Computed values

With r²SCAN+rVV10, we obtain for monoclinic TiTeO3F2 [No. 11] an energy separation between the two highest valence bands of 0.00 eV.
With DFT (r2SCAN), we obtain for monoclinic Ag2PtSc8 [No. 12] (remark: metallic, and in good metals electrons carry most of the heat) a ratio of bulk modulus to shear modulus of 2.11, a longitudinal elastic wave velocity (vl) of 4.85 km s⁻¹, a S-wave velocity VS of 2.61 km s⁻¹, a mean sound velocity vm of 2.92 km s⁻¹, a Debye temperature θD of 311 K and a theoretical minimum κL of 0.72 W/(m·K).
With DFT (r2SCAN), we obtain for orthorhombic BAl2P3 [No. 71] a calculated density of 3.088 g/cm^3, an average nearest-neighbor distance ⟨dNN⟩ of 2.328 Å, a lattice constant a of 3.242 Å, a b lattice parameter of 4.937 Å, a cell parameter along the c axis of 10.60 Å and an average distance from the B site to its 6 nearest neighbors of 2.290 Å.
With DFT (r2SCAN), we obtain for cubic Pb3Ca(111) [No. 221] (Pb3Ca termination above Pb3Ca) a perpendicular relaxation of the outermost calcium atoms away from the slab's central plane of -0.13 Å and a perpendicular relaxation of the outermost lead atoms away from the slab's central plane of -0.02 Å.
Calculations on HfSiO4 [Cmmm] with DFT (r2SCAN) yield a computed VBM–CBM gap of 2.46 eV. In experiments on HfSiO4 (amorphous), the band gap is 6.0 eV.
With r²SCAN+rVV10, we obtain for Sb (0001) bonded to baddeleyite-structured ZrO2 (111) (remark: this method failed a lab check: a work of adhesion's change between two substrates) a work of separation of 0.32 J m⁻² and an adhesion work (no more than twice the surface energy of the metal) of 0.32 J m⁻².
Calculations on orthorhombic AuK2As [No. 63] with r²SCAN+rVV10 yield a formation energy relative to the convex hull of 0.0 meV/atom, an E_coh of 2.78 eV per atom, a calculated density of 5.08 g/cm^3 and a formation energy per atom including spin-orbit coupling of -0.599 eV per atom.
With PBE0, we obtain for a Sc–Y defect pair (Sc_Zr–Y_Zr) in monoclinic ZrO2 [No. 14] (remark: the host may rearrange around Sc_Zr–Y_Zr(0)) an association energy (positive means attraction) for Sc_Zr (q = 0) + Y_Zr (q = 0) ⇌ (Sc_Zr-Y_Zr) (q = 0) of 1.36 eV.
Calculations on monoclinic In2Sr3Ba2 [No. 12] with DFT (r2SCAN) yield a formation enthalpy of -0.35 eV per atom.
With r²SCAN+SOC, we obtain for BaFeAl3 [Pm-3m] a Fe orbital moment for magnetization along the a axis of 0.037 Bohr magnetons.
With DFT (r2SCAN), we obtain for a neutral Ni antisite on the Mg site in cubic Ni4HfMg [No. 216] (24-atom host supercell) a mean outward NN displacement Δr around the defect of -0.038 Å and a greatest distance moved by any host atom of 0.164 Å.
With DFT (r2SCAN), we obtain for trigonal Ti3ZrAs2P2 [No. 156] an average atomic basin volume of zirconium from Bader analysis of 13.7 Å³, an average atomic basin volume of titanium from Bader analysis of 10.0 Å³, an average atomic basin volume of arsenic from Bader analysis of 24.4 Å³ and an average atomic basin volume of phosphorus from Bader analysis of 21.9 Å³.
With DFT (r2SCAN), we obtain for monoclinic Si11As7 [No. 10] a modulus of rigidity of 22 GPa and an elastic modulus of 49 GPa.
Calculations on cubic TbNiSb (110) on zircon-type HfSiO4 (101) with r²SCAN+rVV10 yield a work of separation of 1.57 J m⁻², a shortest film–substrate distance of 2.36 Å and an interfacial dipole energy of 1.07 eV.
With r²SCAN with HSE06 band edges, we obtain for a Cl substitutional on O in monoclinic Li3SbO4 [No. 13] (at (0.26, 0.14, 0.02), Wyckoff 4g, synthesis conditions most conducive to this defect) an energy of defect formation with the Fermi level at the gap centre of 1.37 eV.
Calculations on hexagonal AuSmGe [No. 186] with DFT (r2SCAN) yield a L* value of 83, a CIE a* of 0.00, a colour coordinate b* of 12 and a CIELAB chroma C* of 12.
With r²SCAN+rVV10, we obtain for CsAuPSeS2 [C2/m] (at 300 K) a phonon thermal conductivity of 1.2 W/(m·K), a κL (isotopically pure) of 1.2 W/(m·K), a κph with boundary scattering for 100 nm grains of 0.90 W/(m·K), a phonon thermal diffusivity Dph of 0.89 mm²/s, a CV per unit volume of 1.33 MJ/(m³ K) and a heat-capacity-weighted anharmonic phonon linewidth as a percentage of frequency of 2.3.
Calculations on a missing As atom in tetragonal Al3CuAs2Se2 [No. 115] (in the growth regime where the defect forms most readily) with r²SCAN with HSE06 band edges (remark: further charges may be stable) yield an energy of defect formation with the Fermi level at the gap centre of 3.98 eV.
With DFT (PBEsol), we obtain for rhombohedral Zn4CdSeTe4 [No. 160] (biaxially strained by -2.4% in the (10-10) plane) a lowest optical-branch frequency at the BZ center (negative for an imaginary mode) of 22.49 cm-1.
Calculations on monoclinic Pu3K2Cl8 [No. 12] with r²SCAN+rVV10 yield a conduction-band effective mass of 4.20 m₀.
With r²SCAN+rVV10, we obtain for triclinic Ga2HgLi2Br6 [No. 2] a formation energy relative to the convex hull of 113 meV/atom, an E_coh of 2.73 eV per atom, a calculated density of 3.96 g/cm^3 and a formation energy per atom including spin-orbit coupling of -0.993 eV per atom.
Calculations on InSb-IV [Cmcm] with PBEsol+SOC yield a superconducting transition temperature for μ* = 0.10 of 1.9 K and a superconducting transition temperature for μ* = 0.16 of 0.83 K.
Calculations on tetragonal Pd2Li4GeTe [No. 115] with r²SCAN+rVV10 yield a formation enthalpy of -0.66 eV per atom.
With r²SCAN+rVV10, we obtain for rhombohedral Sn4Te3S [No. 166] a mean energy of the filled tellurium 5p states measured from the Fermi level of -3.48 eV, a number of electrons in occupied 3p states per S atom of 4.6 and a mean energy of the filled sulfur 3p states measured from the Fermi level of -3.94 eV.
With GW (G0W0@HSE06), we obtain for orthorhombic NbTaSc2O8 [No. 71] a computed VBM–CBM gap of 4.22 eV.
Calculations on triclinic VSiTe3 [No. 2] with r²SCAN+rVV10 yield a calculated density of 5.56 g/cm^3.
Calculations on pure-silica zeolite A (SiO2) with DFT (r2SCAN) yield a minimum silicon–oxygen bond distance d_min of 1.60 Å.
Calculations on monoclinic RbAsS3 [No. 4] with r²SCAN+rVV10 yield a first-neighbor distance r(S–S) of 2.04 Å, a minimum arsenic–sulfur bond distance d_min of 2.13 Å and a minimum rubidium–sulfur bond distance d_min of 3.39 Å.
Calculations on amorphous (Ta2O5)0.538(HfO2)0.262(TiO2)0.2 with r²SCAN+rVV10 (remark: a learned potential made the glass) yield a mass density (ρ) of 7.38 g/cm^3.
With HSE06+SOC, we obtain for holes in monoclinic Sc5RbTe8 [No. 12] a Seebeck coefficient α for a doping density of 1e+18/cm³ at 900 K of 285 μV/K, a Seebeck coefficient α for a doping density of 1e+19/cm³ at 900 K of 356 μV/K, a Seebeck coefficient α for a doping density of 1e+20/cm³ at 900 K of 187 μV/K and a Seebeck coefficient α for a doping density of 1e+21/cm³ at 900 K of 45 μV/K.
With r²SCAN+rVV10, we obtain for La4SbTe3 [Cmmm] a formation enthalpy of -1.79 eV per atom.
With r²SCAN+U, we obtain for rhombohedral RhNiF6 [No. 148] a modulus of rigidity of 34.2 GPa, an elastic modulus of 81.8 GPa, a Poisson's ratio (μ) of 0.20, a calculated density of 4.81 g/cm^3, a bulk modulus of 41.6 GPa and a universal anisotropy index A^U of 2.5.